Computed values

MgHg2Sn2Se5 in R3m, rhombohedral was studied in GGA-PBEsol, where its formation energy from the elements equals -0.46 eV per atom. Within r2SCAN+U, MgIn2VF6 in Fm-3m, cubic is found to have an average Mg Bader charge of 1.80 e, an average In Bader charge of 0.94 e, an average V Bader charge of 1.63 e and an average F Bader charge of -0.88 e. Within r²SCAN, Y4TeSeS2 in P2/m, monoclinic is found to have a V_zz at the Te nucleus of 5.05 ×10²¹ V/m², a tellurium electric field gradient (EFG) asymmetry parameter of 0.52, a V_zz at the Se nucleus of 3.61 ×10²¹ V/m² and a selenium electric field gradient (EFG) asymmetry parameter of 0.44. CoCrF7 in I4/m was studied in r2SCAN+U+rVV10, where its formation energy from the elements equals -2.36 eV per atom. Ca2CuAl2 in Immm, orthorhombic was studied in r²SCAN, where its interband imaginary permittivity ε″ at 3 eV equals 6.0 and its interband imaginary permittivity ε″ at 5 eV equals 5.3. Ni5GaAl4 in P4/mmm, tetragonal was studied in r²SCAN, where its Drude plasma frequency equals 6.77 eV, its √⟨v_F²⟩ equals 7.21 ×10⁵ m/s, its resistivity–mean free path product (ρλ) equals 7.94 ×10⁻¹⁶ Ω m², its plasma frequency along the direction where it is lowest equals 6.55 eV, its plasma frequency along the direction where it is highest equals 6.87 eV and its best-axis ρλ equals 7.66 ×10⁻¹⁶ Ω m². Within r²SCAN, La8CoAg2 in C2/m, monoclinic is found to have a V_zz at the Co nucleus of -1.12 ×10²¹ V/m², a cobalt electric field gradient (EFG) asymmetry parameter of 0.56, an absolute value of eQV_zz/h at the cobalt nucleus of 11.4 MHz, a highest Co NQR frequency of 2.35 MHz, a V_zz at the Ag nucleus of 8.39 ×10²¹ V/m² and a silver electric field gradient (EFG) asymmetry parameter of 0.52. Within r2SCAN+rVV10, Rb4Ce3PuSe8 in R-3m, rhombohedral is found to have a Ce spin moment magnitude (with SOC) of 1.00 μ_B, a Pu spin moment magnitude (with SOC) of 4.66 μ_B and a total spin moment M_spin with spin–orbit coupling (SOC) of 5.84 μB per formula unit. Within r²SCAN, the (100) surface of LiRhIn2 in Fm-3m, cubic (a half layer of In termination above LiRh) is found to have a half the trace of the surface stress tensor (tensile positive) of 1.0 N/m. Within HSE, BiOSe in I4/mmm, tetragonal is found to have a calculated E_gap of 1.04 eV. Within r2SCAN+U, RbAgNpCl6 in P-31c, trigonal is found to have an average atomic basin volume of rubidium from Bader analysis of 29.1 Å^3, an average atomic basin volume of silver from Bader analysis of 19.8 Å^3, an average atomic basin volume of neptunium from Bader analysis of 18.4 Å^3 and an average atomic basin volume of chlorine from Bader analysis of 33.9 Å^3. Ca4GeSe5 in I4 was studied in r2SCAN+rVV10 and r2SCAN (remark: signs depend on the cell's orientation), where its piezoelectric stress coefficient e14 equals 0.16 C m⁻², its piezoelectric stress coefficient e15 equals -0.47 C m⁻², its piezoelectric stress coefficient e31 equals -0.21 C m⁻² and its piezoelectric stress coefficient e33 equals -0.19 C m⁻².